Simulation summary

[SevenNet-l3i5 (machine-learned potential)] yttrium hexaboride (YB6) (No. 221): volume of the unit cell = 68.99 Å³, number of formula units Z = 1
[PBEsol] ordered Mg0.5Zn0.5WO4 (No. 3): unit-cell volume = 131.6 Å³, number of atoms in the cell = 12